MACE-MPA-0 (machine-learned potential) run on Li2Ba2Mg2O5 (P-3m1) finished: volume of the conventional unit cell = 146.9 Å³, number of formula units Z = 1
DFT-PBEsol run on CsRbO2 (Imm2) finished: volume of the conventional unit cell = 189.1 Å³, number of formula units Z = 2, volume per atom = 23.64 Å³
DFT-PBEsol run on B1 lithium chloride finished: volume of the conventional unit cell = 129.6 Å³, number of formula units Z = 4
DFT-r2SCAN run on Ca2Pd4AgGa3 (P-4m2) finished: volume of the conventional unit cell (Z = 1) = 189.4 Å³
SevenNet-0 (machine-learned potential) run on AgCuAl2 (P-6m2) finished: volume of the conventional unit cell (4 atoms) = 62.21 Å³, volume per atom = 15.55 Å³
DFT-r2SCAN run on ScNiGa (C2/m) finished: volume of the conventional unit cell (12 atoms) = 188.3 Å³
DFT-HSE06 run on Al2SnO4F2 (Pnma) finished: volume of the conventional unit cell = 404.6 Å³, number of atoms in the cell = 36
DFT-PBEsol run on MgAlTi6N8 (Fm-3m) finished: volume of the conventional unit cell = 590.7 Å³, number of atoms in the cell = 64, volume per atom = 9.230 Å³
PET-OMAD-S (machine-learned potential) run on CuGeSiP3 (Cm) finished: volume of the conventional unit cell = 219.7 Å³, number of formula units Z = 2, volume per atom = 18.31 Å³
DFT-r2SCAN run on GaAl4As5 (Cm) finished: volume of the conventional unit cell = 457.0 Å³, number of formula units Z = 2
DFT-r2SCAN run on LaTi2PdRh (I4mm) finished: volume of the conventional unit cell = 203.5 Å³, number of formula units Z = 2
DFT-r2SCAN run on Zr2TcPd (Fm-3m) finished: volume of the conventional unit cell (16 atoms) = 288.5 Å³
vdW-DF-cx run on SrAg2Cu (R3m) finished: volume of the conventional unit cell (hexagonal axes) = 274.4 Å³, number of formula units Z = 3, volume per atom = 22.87 Å³
optB88-vdW run on Ca2TaPt4Si3 (P-4m2) finished: volume of the conventional unit cell = 183.5 Å³, number of atoms in the cell = 10, volume per atom = 18.35 Å³
optB86b-vdW run on Pt3Se4 (R-3m) finished: volume of the conventional unit cell (hexagonal axes, Z = 3) = 421.5 Å³
DFT (LDA) run on Ca2FeH6 (calcium iron hydride) (Fm-3m) finished: volume of the conventional unit cell (Z = 4) = 321.6 Å³, volume per atom = 8.934 Å³
DFT-PBE run on beta-silicon nitride (P63/m) finished: volume of the conventional unit cell = 148.6 Å³, number of formula units Z = 2
SevenNet-l3i5 (machine-learned potential) run on CoMnCTe (Pmn21) finished: volume of the conventional unit cell (8 atoms) = 117.7 Å³, volume per atom = 14.71 Å³
DFT-r2SCAN run on Cu2CrSiS4 (I-42m) finished: volume of the conventional unit cell (16 atoms) = 291.4 Å³
DFT-PBEsol run on Cd4ZnS4Se (Imm2) finished: volume of the conventional unit cell = 482.8 Å³, number of formula units Z = 2, volume per atom = 24.14 Å³
DFT-r2SCAN run on Rb2Sc(HPO3)2Cl (P-3m1) finished: volume of the conventional unit cell (14 atoms) = 240.5 Å³
DFT-PBEsol run on NaGeP (R3m) finished: volume of the conventional unit cell (hexagonal axes) = 192.9 Å³, number of formula units Z = 3
EAM (force field) run on Fe7Ni (I4/mmm) finished: volume of the conventional unit cell = 187.5 Å³, number of atoms in the cell = 16
DFT-PBE run on YCd4SbS3O (Pmmm) finished: volume of the conventional unit cell = 237.7 Å³, number of atoms in the cell = 10